Computed values

We ran r²SCAN on orthorhombic Y₂ScRhGa₃Ge₂ (space group Amm2, #38) and found that its D(EF) is 0.25 per eV per atom.
We ran r2SCAN + spin-orbit coupling on conduction electrons in tetragonal Zr₂RuPtSb₂ (space group I-42d, #122) (remark: The undoped crystal's own electrons and holes change the coefficient by 10 μV/K or more up to 10¹⁸ per cm³ at 900 K, and the second set's often at heavier doping and lower temperature too. Those values hang on the gap, and on giving electrons and holes the same relaxation time. HSE06 gives these bands a gap of 1.59 eV) and found that its (S²σ/τ)_max at room temperature is 10 ×10¹⁰ W/(m K² s), its (S²σ/τ)_max at T = 600 K is 30 ×10¹⁰ W/(m K² s) and its (S²σ/τ)_max at T = 900 K is 46 ×10¹⁰ W/(m K² s).
When cubic TiNbMoCo (space group F-43m, #216) is calculated with r²SCAN, the absorption cross section per particle volume (C_abs/V) for a small sphere immersed in water, 400 to 700 nm is 7.8 μm²/μm³ and the absorption cross section per particle volume (C_abs/V) for a small sphere immersed in water, 700 to 1350 nm is 3.0 μm²/μm³.
When a dilute B solute on Ge's site in Sr3Al2Ge2 (space group Immm) is calculated with r²SCAN, the enthalpy of solution at saturation is 1.67 eV and the change in volume on solute incorporation is -12.6 Å³ per solute atom.
When monoclinic silver metaborate (AgBO₂) (space group Cc, #9) is calculated with r²SCAN, the average LO phonon energy is 38 meV.
When rhombohedral LiIn₂S₃Br (space group R-3m, #166) is calculated with r²SCAN, the average Li Bader charge is 0.89 e, the average In Bader charge is 1.45 e, the average S Bader charge is -1.05 e and the average Br Bader charge is -0.65 e.
We ran r2SCAN+rVV10 on monoclinic Ag₆TeS₂ (space group C2/m, #12) (remark: elastically unstable) and found that its elastic constant C46 is 4.5 GPa.
We ran r²SCAN on orthorhombic KHgRhF₆ (space group Imma, #74) and found that its E_above_hull is 58 meV atom⁻¹, its energy of cohesion is 3.33 eV atom⁻¹, its ρ is 5.06 g/cm^3 and its formation enthalpy with spin-orbit coupling is -1.994 eV atom⁻¹.
When monoclinic AcGaZrO₅ (space group C2/c, #15) is calculated with r²SCAN, the principal component of the electric field gradient at the gallium site is 3.12 ×10²¹ V/m², the electric field gradient asymmetry η at the gallium nucleus is 0.23, the abs(CQ) for Ga is 12.9 MHz, the frequency of the uppermost Ga NQR line is 6.50 MHz, the principal component of the electric field gradient at the actinium site is 59.8 ×10²¹ V/m² and the electric field gradient asymmetry η at the actinium nucleus is 0.23.
When L12 Fe₃Ga (at T = 300 K) is calculated with r²SCAN, the heat-carrier mean free path (median) is 13 nm, the median group velocity of heat-carrying phonons is 2.8 km/s and the median phonon scattering time for heat-carrying modes is 4.3 ps.
When rhombohedral Ag₄CaP₂ (space group R-3m, #166) is calculated with vdW-DF-cx, the density of states within about 0.2 eV of the Fermi energy is 0.104 states/eV per atom.
When rhombohedral Zr₂PdAl₃ (space group R-3m, #166) is calculated with HSE, the lowest Γ-point phonon frequency excluding acoustic modes (imaginary reported as negative) is 118.4 cm-1.
We ran r²SCAN on orthorhombic BaRu₂Ge₂ (space group Fddd, #70) and found that its plasma energy ħω_p is 1.65 eV, its √⟨v_F²⟩ is 2.77 ×10⁵ m/s, its ρ0 × λ is 55.1 ×10⁻¹⁶ Ω m², its lowest Drude plasma frequency is 1.18 eV, its maximum Drude plasma frequency is 1.98 eV and its product of resistivity and electron mean free path along the most favourable axis is 37.7 ×10⁻¹⁶ Ω m².
We ran r²SCAN on vacancy-ordered double perovskite cesium hexabromostannate and found that its volume per atom is 36.7 Å3/atom.
We ran r²SCAN on Pd5Zn2Sb (space group Fmm2) and found that its L* value is 80, its redness (a*) is 1, its yellowness (b*) is 4 and its C* (CIELAB color) is 4.
We ran LDA on the (110) surface of Co4Ga3Ge (space group P4/mmm) (6.0 Å film) (remark: doubtful: it includes the strain energy of another functional's geometry) and found that its specific surface energy is 1.79 J/m2.
When La2Pt3CuSn4 (space group P-4m2) is calculated with r²SCAN, the unscreened plasma energy of the conduction electrons is 4.70 eV, the lowest bare plasma energy over all polarisations is 3.94 eV, the lowest plasmon excitation energy is 12.92 eV, the percentage of solar radiation absorbed by an opaque slab is 44 %, the T_vis of a 10 nm film is 31 % and the hyperbolic spectral bandwidth Δ(ħω) is 0.00 eV.
We ran r²SCAN on monoclinic HoFeGe₂ (space group P2₁/m, #11) and found that its ρλ along the worst axis is 47.8 ×10⁻¹⁶ Ω m².
We ran r2SCAN+U+rVV10 on MoIBr3 (space group C2/m) and found that its DOS(EF) (with SOC) is 0.53 per eV per atom.
We ran r2SCAN+rVV10 on orthorhombic BaP₄Te₂ (space group Pnma, #62) (at T = 600 K) and found that its lattice thermal conductivity is 1.1 W m-1 K-1, its isotopically pure lattice thermal conductivity is 1.1 W m-1 K-1, its lattice thermal conductivity at a crystallite size of 100 nm is 1.0 W m-1 K-1, its lattice heat diffusivity is 0.76 mm²/s, its volumetric specific heat at constant volume is 1.47 MJ/(m³ K) and its anharmonic phonon linewidth as a percentage of phonon frequency (weighted by heat capacity) is 2.6.
We ran HSE on cubic RuTeSe (space group P2₁3, #198) and found that its calculated electronic band gap is 1.20 eV.
When KAlGeO4 (space group I-4) (on the lattice of KAlSiO4) is calculated with r²SCAN (remark: without LO-TO splitting), the highest optical phonon frequency at Γ is 942 cm-1.
We ran r²SCAN on tetragonal Ca₂Rh₃AuSn₄ (space group P-4m2, #115) and found that its average Ca Bader charge is 1.46 e, its average Rh Bader charge is -1.03 e, its average Au Bader charge is -0.93 e and its average Sn Bader charge is 0.28 e.
When BaTmPuO6 (space group P-31c) is calculated with r²SCAN, the mh* (ab plane) is 6.0 m_e and the hole effective mass along c is 2.2 m_e.